DFT results

crystal	symmetry	theory	remark	result
BaNb2O6	Pmma	r2SCAN meta-GGA	-	unit cell volume 254.0 Å³; number of atoms in the cell 18; volume per atom 14.11 Å³
L12-ordered Fe₃Pt	-	r2SCAN meta-GGA	-	unit cell volume 52.56 Å³; number of atoms in the cell 4
Ir1 Pd1	No. 164	PET-OMat-S (machine-learned potential)	-	unit cell volume 89.09 Å³; number of atoms in the cell 6
C1 La1 N2 O2 Y1	No. 156	r2SCAN+rVV10	-	unit cell volume 106.1 Å³; number of atoms in the cell 7
As1 In1	No. 194	GGA-PBE	-	unit cell volume (4 atoms) 96.58 Å³
Gd1 Pd1 Sn1	No. 189	GGA-PBEsol	-	unit cell volume (Z = 3) 193.1 Å³; volume per atom 21.45 Å³
ordered Ta₀.₅Nb₀.₅N	No. 187	PET-MAD-S 1.6 (machine-learned potential)	-	unit cell volume 42.54 Å³; number of atoms in the cell 4
SeO2	P41212	GGA-PBE	-	unit cell volume (Z = 4) 193.8 Å³
Ca1 O6 Pb2 Ru1	No. 148	HISS	-	unit cell volume (hexagonal axes, Z = 3) 406.5 Å³
Be1 Cu2 Ge1 S4	No. 5	GGA-PBEsol	doubtful: it relaxed to a cell whose proportions differ from the given one's by over 8%	unit cell volume (16 atoms) 271.2 Å³
Co5 Mo1 Ru1 W1	No. 5	HSE06 hybrid DFT	-	unit cell volume 553.1 Å³; number of formula units Z 6; volume per atom 11.52 Å³
Mg1 O1 Sc3	No. 8	r2SCAN meta-GGA	-	unit cell volume 400.0 Å³; number of formula units Z 4
Ag1 Ca1 La1 S2 Se1	No. 160	r2SCAN meta-GGA	-	unit cell volume (hexagonal axes) 472.0 Å³; number of atoms in the cell 18
Li3 Np1 Pu2 Te6	No. 12	r2SCAN+rVV10	-	unit cell volume 714.0 Å³; number of atoms in the cell 24
Cu1 Fe2 O12 V3	No. 2	r2SCAN+U	-	unit cell volume 466.6 Å³; number of formula units Z 2
La3SnC	I4mm	GGA-PBEsol	-	unit cell volume 275.5 Å³; number of formula units Z 2; volume per atom 27.55 Å³